Computed values

## Sr₂PtH₄ (I4/mmm, No. 139), (001)-plane biaxial strain: +2%, cell clamped out of plane
optB88-vdW results
E(ε) − E(0): 3.930 meV per atom
⟨σ∥⟩ (tension positive): 2.038 GPa